Simulation summary

We ran r²SCAN on trigonal WV8Nb3 (space group #156) and found that its volume of the conventional unit cell (12 atoms) is 177.7 Å³.
We ran HSE on BeMg3SeTe3 (space group Amm2) and found that its volume of the unit cell is 460.7 Å³, its number of formula units Z is 2 and its volume per atom is 28.79 Å³.
We ran HSE on Pd5Cu3 (space group P4/mmm) and found that its unit cell volume (8 atoms) is 111.0 Å³.
We ran HSE on tetragonal Mo5WTa2 (space group #139) and found that its unit cell volume is 256.2 Å³ and its number of formula units Z is 2.